La5Ge3 (P63/mcm, #193)
functional: PET-OMat (a learned potential that was trained on PBE), at its own relaxed structure and not DFT's
energy of formation: -0.7 eV per atom

K2SnSe3 (P-1, #2)
functional: r2SCAN+rVV10
energy of formation: -1.0 eV per atom

Hg(HF)2(AsF6)2 (P-1)
functional: r2SCAN+rVV10
energy of formation: -2.1 eV per atom

Tl3Y2AcTe6 (C2/m, #12)
functional: r2SCAN+rVV10
energy of formation: -1.3 eV per atom

chalcopyrite BeCN2
functional: r2SCAN+rVV10
energy of formation: -0.5 eV per atom

MnFeGe (Pmmn)
functional: r2SCAN
energy of formation: -0.2 eV per atom

PtSn2V2S10 (P-3m1, #164)
functional: LDA
remark: doubtful: it includes the strain energy of another functional's geometry
energy of formation: -0.6 eV per atom

Tl4TmBi3S8 (R-3m, #166)
functional: r2SCAN+rVV10
energy of formation: -0.8 eV per atom

SnPb3O6 (R3)
functional: SevenNet-0 (machine-learned potential)
energy of formation: -1.0 eV per atom

Ba2Pt3AgSn4 (P-4m2, #115)
functional: HSE06
energy of formation: -0.8 eV per atom

Sr4CaFe2O6S2 (P-4m2)
functional: r2SCAN
energy of formation: -2.5 eV per atom

Ni8IrS8 (Fm-3m, #225)
functional: r2SCAN
energy of formation: -0.5 eV per atom

Sc4Au3Sn (R-3m, #166)
functional: PET-MAD-S 1.6 (machine-learned potential)
energy of formation: -0.8 eV per atom

Mg3VI8 (R-3m, #166)
functional: r2SCAN+U+rVV10
energy of formation: -1.1 eV per atom

NiPtSi (P4/nmm, #129)
functional: mBEEF
remark: doubtful: it includes the strain energy of another functional's geometry
energy of formation: -0.7 eV per atom

MoCo4Al3 (P4/mmm)
functional: HSE06
energy of formation: -0.4 eV per atom